Calculated properties

monoclinic Ni₅Pt₂Cu₂ in C2/m, No. 12 by r2SCAN → electric field gradient Vzz at Cu -0.94 ×10²¹ V/m², Cu-site field-gradient asymmetry parameter 0.67, magnitude of e²qQ/h at the Cu site 4.99 MHz, highest-frequency Cu NQR line 2.67 MHz
monoclinic C₇H₇CaNO₆ in C2/c, No. 15 by r2SCAN+rVV10 → E_form -0.89 eV per atom